DFT results

We ran rev-vdW-DF2 on BaSr2Mg in Fm-3m and found that its cell volume V (16 atoms) is 716.1 Å³.

We ran r²SCAN on intermetallic Pt7Ag4 in C2/m and found that its cell volume V (Z = 2) is 349.7 Å³ and its volume per atom is 15.90 Å³.

We ran PET-OMat-S (machine-learned potential) on cubic TiBaO3 in Pm-3m and found that its cell volume V is 65.62 Å³, its number of formula units Z is 1 and its volume per atom is 13.12 Å³.

We ran SCAN+rVV10 on mercury zinc selenide (HgZnSe2) in R3m and found that its cell volume V (hexagonal axes) is 305.1 Å³ and its number of formula units Z is 3.

When In5Sb3S in P63/mcm is calculated with PET-OMAD-S (machine-learned potential), the cell volume V (Z = 2) is 465.2 Å³.

We ran r²SCAN on manganese scandium oxide (MnScO3) in P63cm and found that its cell volume V is 327.0 Å³ and its number of atoms in the cell is 30.

When Ag4TeO5 in I4/m is calculated with PBEsol, the cell volume V is 268.0 Å³ and the number of atoms in the cell is 20.

When intermetallic La3Tl2Zn in P-3m1 is calculated with r²SCAN, the cell volume V (Z = 1) is 180.9 Å³.

When AgH4C2N3S2 in P21/c is calculated with SevenNet-0+D3(BJ) (machine-learned potential), the cell volume V is 598.9 Å³ and the number of atoms in the cell is 48.

When BiSbSTe2 in Cm is calculated with r2SCAN+rVV10, the cell volume V is 308.7 Å³, the number of atoms in the cell is 10 and the volume per atom is 30.87 Å³.

We ran r²SCAN on rock-salt AlN and found that its cell volume V is 65.84 Å³, its number of atoms in the cell is 8 and its volume per atom is 8.230 Å³.

When tantalum tungsten molybdenum arsenide (TaWMo3As5) in P3m1 is calculated with PET-OMAD-S (machine-learned potential), the cell volume V (10 atoms) is 160.2 Å³.

When CaMgF4 in P4/mmm is calculated with vdW-DF-cx, the cell volume V (6 atoms) is 72.09 Å³ and the volume per atom is 12.01 Å³.

When As4S in Pmma is calculated with r²SCAN, the cell volume V (Z = 2) is 273.4 Å³.

We ran r²SCAN on RhSrO6At in P312 and found that its cell volume V is 133.6 Å³ and its number of atoms in the cell is 9.

We ran r²SCAN on indium yttrium nitride (In5YN6) in P31m and found that its cell volume V (Z = 1) is 192.4 Å³.

We ran PET-OMat-S (machine-learned potential) on barium lanthanum copper germanide (BaLaCu2Ge2) in P-3m1 and found that its cell volume V is 146.2 Å³ and its number of formula units Z is 1.

When manganese tantalum oxide (Mn3TaO8) in Immm is calculated with HSE06, the cell volume V (Z = 2) is 242.9 Å³.

We ran PBEsol on vanadium cobalt iridium silicide (V2CoIrSi2) in P-4m2 and found that its cell volume V (Z = 2) is 169.7 Å³.

When nickel lead carbide (NiPbC) in F-43m is calculated with PBE, the cell volume V (12 atoms) is 192.0 Å³.

We ran r²SCAN on thorium hafnium nitride (ThHfN2) in R-3m and found that its cell volume V (hexagonal axes, 12 atoms) is 168.7 Å³ and its volume per atom is 14.06 Å³.

We ran PBEsol on Al4CdP4Te in R3m and found that its cell volume V (hexagonal axes, Z = 3) is 677.0 Å³.

When intermetallic Zr2Ir2GaAl in P-6m2 is calculated with PET-OMAD-S (machine-learned potential), the cell volume V (6 atoms) is 99.60 Å³ and the volume per atom is 16.60 Å³.

When Sn5S2Se2Te in R3m is calculated with PET-OMat-S (machine-learned potential), the cell volume V (hexagonal axes) is 833.6 Å³ and the number of formula units Z is 3.

We ran HSE06+D3 on CsAuO2 in Cmcm and found that its cell volume V is 366.1 Å³ and its number of atoms in the cell is 16.

When CaIrO3-type Fe2O3 is calculated with HSE06, the cell volume V (20 atoms) is 189.6 Å³ and the volume per atom is 9.480 Å³.

When Ni2NbSn in Fm-3m is calculated with HSEsol, the cell volume V is 224.6 Å³ and the number of atoms in the cell is 16.

When intermetallic AuAgSn4 in Imma is calculated with r²SCAN, the cell volume V (48 atoms) is 1218 Å³.

When N2O in Pnma is calculated with PET-OMAD-S+D3(BJ) (machine-learned potential), the cell volume V is 189.5 Å³ and the number of atoms in the cell is 12.

We ran r²SCAN on intermetallic Sc4Cd3Al in P4/mmm and found that its cell volume V is 169.6 Å³ and its number of atoms in the cell is 8.

We ran PBEsol on magnesium sulfide (MgS2) in C2/m and found that its cell volume V is 121.4 Å³ and its number of formula units Z is 2.

When In4CdSb4Se in R3m is calculated with r2SCAN+rVV10, the cell volume V (hexagonal axes, 30 atoms) is 1006 Å³.